We ran r2SCAN+rVV10 on CrHfNSe2 [P21/m, No. 11] and found that its calculated density is 7.74 g/cm³, its decomposition energy (negative if stable) is 45 meV per atom and its cohesive energy Ec is 5.47 eV atom⁻¹.

When MgAl2O4 spinel [Fd-3m] (-1% biaxial strain in the (110) plane) is calculated with HSE06, the calculated density is 3.634 g/cm³, the average nearest-neighbor distance ⟨dNN⟩ is 1.907 angstrom, the shortest Al–neighbor distance in the first coordination shell is 1.902 angstrom, the maximum first-shell bond length around aluminum is 1.914 angstrom and the lattice strain Δd/d0 of the (110) planes is 0.635 %. Experimentally, unstrained MgAl2O4 (spinel, Fd-3m) has a density of 3.6 g/cm³ (298 K).